Calculated properties

InPt2U2 in P42/mnm | DFT-PBEsol | cell volume V (Z = 4) 409.8 Å³
Ni3CuIr4 in P-1 | DFT-r2SCAN | cell volume V (16 atoms) 203.7 Å³
InBY4Sb6 in Cm | MACE-MPA-0 (machine-learned potential) | cell volume V (Z = 2) 794.4 Å³
Pd2O3 in Cmmm | DFT-r2SCAN | cell volume V 227.2 Å³ | number of formula units Z 4
Al2GaSb3 in Cc | DFT-r2SCAN | cell volume V 702.2 Å³ | number of atoms in the cell 24 | volume per atom 29.26 Å³
Hf2ZrGeO8 in Amm2 | PET-OMat-S (machine-learned potential) | cell volume V 270.1 Å³ | number of atoms in the cell 24
Sn2ZrS5Se in P3m1 | DFT (LDA) | cell volume V (Z = 1) 197.7 Å³
TiNi4Si3 in R3 | MACE-MPA-0 (machine-learned potential) | cell volume V (hexagonal axes, Z = 3) 283.5 Å³